formula, space group, functional, bulk modulus B [GPa]
Cd6SnO8, Fm-3m, r²SCAN, 132
orthorhombic IrPdB, Fdd2, r²SCAN, 249
Ba3BiSn2O9, P-3m1, r²SCAN, 143
orthorhombic Mg₁₄MnCrO₁₆, Pmmm, r2SCAN+U, 166
trigonal GaSiCN, P3m1, r²SCAN, 210
monoclinic La₄AsP₂Se, P2/m, r2SCAN+rVV10, 77
orthorhombic Mg₂HgCdSe₄, Pmn2₁, r2SCAN+rVV10, 52
tetragonal Y₂Pt₂Bi, P4/mbm, r²SCAN, 101